Simulation summary

orthorhombic SrH2 | DFT-r2SCAN | Fröhlich polaron constant α of conduction electrons: 1.68 | stabilisation energy of the electron polaron: 203 meV | valence-band Fröhlich constant: 3.24 | E_b (hole polaron): 401 meV | mean polar LO phonon energy: 118 meV
barium bismuth niobium oxide (BaBiNbO6) (space group #163) | DFT-r2SCAN | Fröhlich polaron constant α of conduction electrons: 3.11 | stabilisation energy of the electron polaron: 155 meV | mean polar LO phonon energy: 52 meV
monoclinic HfMo2O8 (space group #15) | DFT-r2SCAN | Fröhlich polaron constant α of conduction electrons: 2.91 | stabilisation energy of the electron polaron: 206 meV | e⁻ polaron eff. mass: 3.3 mₑ | mean polar LO phonon energy: 68 meV
AgInGeS4 (space group I-4) | DFT-r2SCAN | Fröhlich polaron constant α of conduction electrons: 0.595 | stabilisation energy of the electron polaron: 19 meV | e⁻ polaron eff. mass: 0.27 mₑ | valence-band Fröhlich constant: 1.55 | E_b (hole polaron): 50 meV | hole polaron effective mass: 2.1 mₑ
calcium bismuth oxide (CaBi2O6) (space group #162) | DFT-r2SCAN | Fröhlich polaron constant α of conduction electrons: 1.40 | stabilisation energy of the electron polaron: 83 meV | e⁻ polaron eff. mass: 0.49 mₑ | valence-band Fröhlich constant: 4.82 | E_b (hole polaron): 305 meV | mean polar LO phonon energy: 58 meV
ZnC2S2O6F6 (space group #148) | r2SCAN+rVV10 and r2SCAN | Fröhlich polaron constant α of conduction electrons: 4.49 | stabilisation energy of the electron polaron: 252 meV | valence-band Fröhlich constant: 7.06 | mean polar LO phonon energy: 50 meV
matlockite-type BaBrF (space group P4/nmm) | r2SCAN+rVV10 and r2SCAN | Fröhlich polaron constant α of conduction electrons: 3.24 | stabilisation energy of the electron polaron: 95 meV | e⁻ polaron eff. mass: 1.1 mₑ | valence-band Fröhlich constant: 6.29 | mean polar LO phonon energy: 28 meV
Ca3SeO6 (space group #148) | DFT-r2SCAN | Fröhlich polaron constant α of conduction electrons: 2.34 | stabilisation energy of the electron polaron: 178 meV | e⁻ polaron eff. mass: 1.2 mₑ | valence-band Fröhlich constant: 5.63 | mean polar LO phonon energy: 74 meV
Na2BO2(OH) (space group Pnma) | DFT-r2SCAN | Fröhlich polaron constant α of conduction electrons: 3.25 | stabilisation energy of the electron polaron: 201 meV | e⁻ polaron eff. mass: 1.1 mₑ | valence-band Fröhlich constant: 9.68 | mean polar LO phonon energy: 59 meV
NiAs-type MgTe (space group #194) | r2SCAN+rVV10 and r2SCAN | Fröhlich polaron constant α of conduction electrons: 0.828 | stabilisation energy of the electron polaron: 27 meV | e⁻ polaron eff. mass: 0.34 mₑ | valence-band Fröhlich constant: 1.18 | E_b (hole polaron): 39 meV | hole polaron effective mass: 0.59 mₑ
silver aluminum sulfide (AgAl5S8) (space group #216) | DFT-r2SCAN | Fröhlich polaron constant α of conduction electrons: 0.635 | stabilisation energy of the electron polaron: 34 meV | e⁻ polaron eff. mass: 0.30 mₑ | valence-band Fröhlich constant: 1.54 | E_b (hole polaron): 84 meV | mean polar LO phonon energy: 54 meV
NaBrO3 (space group #198) | DFT-r2SCAN | Fröhlich polaron constant α of conduction electrons: 7.84 | valence-band Fröhlich constant: 12.7 | mean polar LO phonon energy: 38 meV
Na2ZrGe2O7 (space group #2) | DFT-r2SCAN | Fröhlich polaron constant α of conduction electrons: 2.49 | stabilisation energy of the electron polaron: 161 meV | e⁻ polaron eff. mass: 0.80 mₑ | valence-band Fröhlich constant: 8.66 | mean polar LO phonon energy: 62 meV
barium tantalum tungsten oxide (Ba4Ta2WO12) (space group #160) | DFT-r2SCAN | Fröhlich polaron constant α of conduction electrons: 3.69 | stabilisation energy of the electron polaron: 234 meV | mean polar LO phonon energy: 61 meV
Sr3Ga3NbSi2O14 (space group P321) | DFT-r2SCAN | Fröhlich polaron constant α of conduction electrons: 5.05 | stabilisation energy of the electron polaron: 304 meV | mean polar LO phonon energy: 55 meV
strontium gallium aluminum sulfide (Sr2GaAlS5) (space group #36) | DFT-r2SCAN | Fröhlich polaron constant α of conduction electrons: 1.98 | stabilisation energy of the electron polaron: 64 meV | e⁻ polaron eff. mass: 0.71 mₑ | valence-band Fröhlich constant: 2.64 | E_b (hole polaron): 86 meV | hole polaron effective mass: 1.8 mₑ